First-principles data

* La2U2O7 (Fd-3m): r2SCAN+U E above hull 10 meV atom⁻¹, calculated density 8.15 g/cm³
* InAsF6 (R-3): DFT-r2SCAN E above hull 279 meV atom⁻¹, cohesive energy per atom 3.58 eV/atom, calculated density 4.17 g/cm³
* KBaVCl6 (P-31c): r2SCAN+U+rVV10 E above hull 71 meV atom⁻¹, calculated density 2.74 g/cm³
* Ba4NiI3 (P2/c): r2SCAN+rVV10 E above hull 15 meV atom⁻¹, cohesive energy per atom 3.44 eV/atom, calculated density 4.82 g/cm³, heat of formation with spin-orbit effects included -1.154 eV/atom
* CsTiW2O8 (C2/m): r2SCAN+U E above hull 70 meV atom⁻¹, calculated density 4.79 g/cm³
* Ba2PuO5(OH) (P1): DFT-r2SCAN E above hull 25 meV atom⁻¹, cohesive energy per atom 5.26 eV/atom, calculated density 6.36 g/cm³, heat of formation with spin-orbit effects included -2.649 eV/atom
* Rb3LaAc2S6 (C2/m): r2SCAN+rVV10 E above hull 3 meV atom⁻¹, cohesive energy per atom 4.92 eV/atom, calculated density 4.54 g/cm³, heat of formation with spin-orbit effects included -2.182 eV/atom
* Mg2PuIrO8 (Cmmm): DFT-r2SCAN E above hull 37 meV atom⁻¹, cohesive energy per atom 5.15 eV/atom, calculated density 7.39 g/cm³, heat of formation with spin-orbit effects included -2.167 eV/atom
* CeS2Br2 (C2/m): r2SCAN+rVV10 E above hull 51 meV atom⁻¹, cohesive energy per atom 4.22 eV/atom, calculated density 4.04 g/cm³
* PbTiO3 (C2/c): DFT-r2SCAN E above hull 44 meV atom⁻¹, cohesive energy per atom 5.71 eV/atom, calculated density 6.34 g/cm³, heat of formation with spin-orbit effects included -2.443 eV/atom; vs experimental value: PbTiO3 (P4mm): density = 7.94 g/cm³, formation enthalpy = -1195 kJ/mol, or -2.4765 eV/atom (298 K)
* BaSrZnTe3 (Pnma): r2SCAN+rVV10 E above hull 39 meV atom⁻¹, cohesive energy per atom 3.75 eV/atom, calculated density 5.44 g/cm³, heat of formation with spin-orbit effects included -1.516 eV/atom
* C15H9NO3 (P-1): r2SCAN+rVV10 E above hull 245 meV atom⁻¹, cohesive energy per atom 5.51 eV/atom, calculated density 1.62 g/cm³
* FeCl6 (P-1): r2SCAN+U+rVV10 E above hull 91 meV atom⁻¹, calculated density 2.59 g/cm³
* KAgUS3 (P21/m): r2SCAN+rVV10 E above hull 23 meV atom⁻¹, cohesive energy per atom 4.58 eV/atom, calculated density 5.21 g/cm³, heat of formation with spin-orbit effects included -1.360 eV/atom
* Cu2HfTe2S (C2/m): DFT-r2SCAN E above hull 53 meV atom⁻¹, cohesive energy per atom 4.30 eV/atom, calculated density 6.90 g/cm³, heat of formation with spin-orbit effects included -0.689 eV/atom
* FrFeTe2 (Immm): r2SCAN+rVV10 E above hull 0.0 meV atom⁻¹, calculated density 5.77 g/cm³, heat of formation with spin-orbit effects included -0.639 eV/atom